Computed values

According to LAK, monoclinic La4Sn3Ge (Cm, No. 8) (remark: doubtful: it includes the strain energy of another functional's geometry) has a formation energy of -0.81 eV per atom. According to r²SCAN+rVV10, rhombohedral La2GeTe (R3m, No. 160) has a formation energy of -1.42 eV per atom.